DFT results

According to HSE06, a (010)-oriented C8H8Cu2N8 surface (No. 14) (H termination above H, from the bulk band edges) has a surface ionisation energy of 4.3 eV. According to r2SCAN, SrMgRhGe2 (No. 119) has a mean atomic volume of 20 Å³/atom. At the r2SCAN+rVV10 level, Ni2Ir (Cmcm) (partner: MgO(001), face: (1 3 1)) shows an adhesion energy per unit area on MgO(001) at the r²SCAN+rVV10 level of 1.03 J/m2, a wetting ratio with the (001) surface of MgO calculated using r2SCAN with rVV10 nonlocal correlation of 0.20 and an interface energy γ_int on MgO(001) from r²SCAN+rVV10 of 2.77 J/m2. At the r2SCAN+rVV10 level, La3MnGaSe7 (P63) (at 600 K) shows a lattice thermal conductivity along the a axis of 0.62 W/(m·K), a lattice thermal conductivity along the b axis of 0.62 W/(m·K) and a lattice thermal conductivity along [001] of 0.89 W/(m·K). At the r2SCAN level, PtRhF6 (No. 2) shows an electric field gradient Vzz at Rh of -8.52 ×10²¹ V/m² and a quadrupole asymmetry parameter for rhodium of 0.16. At the r2SCAN+rVV10 level, C17H12N2O (No. 2) shows an average C Bader charge of 0.16 e, an average H Bader charge of 0.07 e, an average O Bader charge of -1.14 e and an average N Bader charge of -1.26 e. According to PET-OMat-S (machine-learned potential), Rb2Na2STe (No. 99) has a polycrystalline shear modulus in the Voigt-Reuss-Hill approximation of 9.66 GPa, a polycrystalline Young's modulus (Hill) of 24.55 GPa, an elastic stiffness coefficient c11 of 32.96 GPa, an elastic stiffness coefficient c12 of 6.36 GPa, an elastic stiffness coefficient c13 of 13.56 GPa and an elastic stiffness coefficient c33 of 27.69 GPa. According to r2SCAN, ZnInGa (No. 129) has a bulk elastic modulus of 56 GPa. At the HSE06 level, BaSr3SbBr5 (No. 44) (-1.6% biaxial strain parallel to (010)) shows a calculated VBM–CBM gap of 2.0 eV. At the r2SCAN level, SmAgF4 (I41/amd) shows a mean atomic volume of 15 Å³/atom. According to PBEsol, a (11-20)-oriented BaSrCuGe surface (No. 160) (8.6 Å thick film) has a surface formation energy of 0.6 J/m2. At the r2SCAN level, ZrCu2Ge (No. 225) shows a ρ of 8.065 g cm⁻³, a mean nearest-neighbor separation of 2.690 Å, an a of 6.211 Å and a Ge-site bond length averaged over the 8 nearest neighbours of 2.690 Å. According to r2SCAN+rVV10, C6H14N8O10S (No. 15) has a calculated VBM–CBM gap of 3.4 eV. According to r2SCAN+D3(BJ), TaW3S7Te (No. 156) has a calculated VBM–CBM gap of 0.0 eV. According to r2SCAN, a-Co0.77Y0.23 (remark: a learned potential made the glass) has a mass density of 7.203 g cm⁻³ and a formation energy per atom (E_form) of 0.012 eV/atom. According to r2SCAN, the (100) face of rutile (TiO2) has an adsorption energy of the undissociated CH4 molecule with the r²SCAN meta-GGA of -0.07 eV. At the PET-OMat-S (machine-learned potential) level, Co2Cu4Al (No. 160) shows a polycrystalline shear modulus in the Voigt-Reuss-Hill approximation of 56.85 GPa, a polycrystalline Young's modulus (Hill) of 150.4 GPa, an elastic stiffness coefficient c11 of 233.4 GPa, an elastic stiffness coefficient c12 of 104.0 GPa, an elastic stiffness coefficient c13 of 84.52 GPa and an elastic stiffness coefficient c33 of 263.8 GPa. At the r2SCAN+rVV10 and r2SCAN level, As2S5 (No. 15) shows a mean LO phonon frequency ωLO of 30 meV. According to r2SCAN, FePtSb4 (No. 10) has a modulus of the Fe atomic spin moment with SO coupling of 1.57 Bohr magnetons. At the r2SCAN level, Hf5Fe3 (No. 123) shows an interband contribution to ε2 at 0.5 eV of 41, an interband contribution to ε2 at 0.75 eV of 35, an interband contribution to ε2 at 1 eV of 34, an interband contribution to ε2 at 1.25 eV of 31, an interband contribution to ε2 at 1.5 eV of 28 and an interband contribution to ε2 at 2 eV of 21. At the r2SCAN with spin–orbit coupling level, electrons in BiInTe2 (No. 160) (remark: The undoped crystal's own electrons and holes change the coefficient by 10 μV/K or more up to 10²⁰ per cm³ at 300 K, up to 10²⁰ at 600 K and up to 10²⁰ at 900 K, and the second set's often at heavier doping and lower temperature too. Those values, of which some even have their sign reversed, hang on the overlap, and on giving electrons and holes the same relaxation time. r2SCAN can close a real gap. HSE06 gives these bands no gap) shows a Seebeck coefficient (1e+18 cm⁻³ doping, 900 K) of 12 μV K⁻¹, a Seebeck coefficient (1e+19 cm⁻³ doping, 900 K) of 6 μV K⁻¹, a Seebeck coefficient (1e+20 cm⁻³ doping, 900 K) of -47 μV K⁻¹ and a Seebeck coefficient (1e+21 cm⁻³ doping, 900 K) of -97 μV K⁻¹. At the r2SCAN+rVV10 level, Rb2Pu3S6 (No. 12) shows a net spin magnetic moment including spin–orbit interaction of 13.56 μB per formula unit. According to HSE06, Zr2NiGe (No. 11) has an E_f of -0.7 eV/atom. According to PBEsol, Fe2Co2Ni5 (No. 12) has a net spin moment of 1.3 μ_B/atom.